First-principles data

r2SCAN with spin–orbit coupling gives monoclinic Fe2Rh6Pd (space group C2/m) a magnetocrystalline anisotropy constant of 0.75 MJ/m³ and a MAE of 0.29 meV per magnetic atom.
r2SCAN with spin–orbit coupling gives tetragonal MgNiRh4Al2 (space group P4/mmm) a magnetocrystalline anisotropy constant of -0.19 MJ/m³, a MAE of -0.12 meV per magnetic atom and a spin magnetization of 0.25 T.
r2SCAN with spin–orbit coupling gives rhombohedral TiRhIr2Al4 (space group R-3m) a magnetocrystalline anisotropy constant of 2.94 MJ/m³ and a MAE of 2.0 meV per magnetic atom.
r2SCAN with spin–orbit coupling gives MnCo3Ir12 (space group P4/mmm) a magnetocrystalline anisotropy constant of -15.3 MJ/m³ and a MAE of -5.2 meV per magnetic atom.
r2SCAN with spin–orbit coupling predicts that monoclinic CrNb2Se4 (space group C2/m) has a magnetocrystalline anisotropy constant of 0.14 MJ/m³ and a MAE of 0.13 meV per magnetic atom.
r2SCAN with spin–orbit coupling gives hexagonal La3MnGaSe7 (space group P63) a magnetocrystalline anisotropy constant of -0.068 MJ/m³ and a MAE of -0.13 meV per magnetic atom.
r2SCAN with spin–orbit coupling predicts that rhombohedral Ca4MnF10 (space group R-3m) has a magnetocrystalline anisotropy constant of 0.022 MJ/m³ and a MAE of 0.027 meV per magnetic atom.
r2SCAN with spin–orbit coupling predicts that MnNb2O6 (space group C2/m) has a magnetocrystalline anisotropy constant of 0.024 MJ/m³ and a MAE of 0.017 meV per magnetic atom.
r2SCAN with spin–orbit coupling gives CrGaAl (space group P42/mmc) a magnetocrystalline anisotropy constant of -0.24 MJ/m³ and a MAE of -0.079 meV per magnetic atom.
r2SCAN with spin–orbit coupling gives monoclinic BaLa2IrO6(O2) (space group P2/m) a magnetocrystalline anisotropy constant of 3.58 MJ/m³ and a MAE of 3.7 meV per magnetic atom.
r2SCAN with spin–orbit coupling predicts that NiPt5Ag2 (space group I4/mmm) has a magnetocrystalline anisotropy constant of -2.12 MJ/m³, a MAE of -1.6 meV per magnetic atom and a spin magnetization of 0.17 T.
r2SCAN with spin–orbit coupling predicts that tetragonal MnHf(AsO4)2 (space group I-4m2) has a magnetocrystalline anisotropy constant of 0.026 MJ/m³ and a MAE of 0.023 meV per magnetic atom.
r2SCAN with spin–orbit coupling gives tetragonal NbFeNiGa (space group I-4m2) a magnetocrystalline anisotropy constant of -0.34 MJ/m³ and a MAE of -0.11 meV per magnetic atom.
r2SCAN with spin–orbit coupling gives tetragonal Mg2ZnMnO4 (space group I-42m) a magnetocrystalline anisotropy constant of 0.048 MJ/m³ and a MAE of 0.029 meV per magnetic atom.
r2SCAN with spin–orbit coupling gives tetragonal V2CrPt9 (space group P4/mmm) a magnetocrystalline anisotropy constant of -0.43 MJ/m³, a MAE of -0.16 meV per magnetic atom and a spin magnetization of 0.37 T.
r2SCAN with spin–orbit coupling predicts that monoclinic Rb3K3CrI8 (space group C2/m) has a magnetocrystalline anisotropy constant of 0.047 MJ/m³, a MAE of 0.21 meV per magnetic atom and a spin magnetization of 0.07 T.